Simulation summary

U2SiSb (C2/m) by DFT (r2SCAN) (remark: the magnetic order is undecided) => total spin moment 0.00 μB per formula unit
DyCuSb2 (P4/nmm) by WC (remark: other calculations of this phase find no net moment) => magnetic moment per formula unit 4.70 μB
CsBa31Ti7PN32 (P1) by r2SCANh => total magnetic moment 0.00 μB per formula unit
HgCdO2 (R-3m) by hybrid DFT (HSE06) => net magnetic moment 0.00 μB/formula unit
Sr2F5 (Ibam) by DFT (r2SCAN) (remark: the magnetic order is undecided) => magnetic moment 1.00 μB per formula unit
MnPbTeO6 (P312) by DFT-PBEsol (remark: not the ground state) => total magnetic moment per formula unit 3.00 μB
Al4SnTe4 (Pa-3) by HSEsol => magnetic moment 0.00 μB/formula unit
Mg2CdPr (Fm-3m) by DFT-PBE (remark: another spin order may be lower) => magnetic moment 2.46 μB per formula unit
TlFeVS3 (P21/m) by DFT (r2SCAN) => net magnetic moment 0.00 μB/formula unit
Li3Mg4Ni (P4/mmm) by DFT (r2SCAN) => total spin moment per formula unit 0.00 μB
LaNi12B6 (Cmc21) by rVV10 => net magnetic moment 0.00 μB/formula unit
ZnNiO2 (R-3m) by DFT-PBEsol (remark: other calculations of this phase find no net moment) => magnetic moment 2.0 μB per formula unit
Fe3Ni2 (P-3m1) by rSCAN (remark: another spin order may be lower) => total magnetic moment per formula unit 10.49 μB
Ag7CuCr8Hf8S32 (Fmm2) by DFT (r2SCAN) => net magnetic moment 0.00 μB/formula unit
CrTaC2 (P4/mmm) by DFT-PBE (remark: another spin order may be lower) => total magnetic moment per formula unit 2.24 μ_B
VMnCoSi (F-43m) by vdW-DF => magnetic moment per formula unit 0.95 μB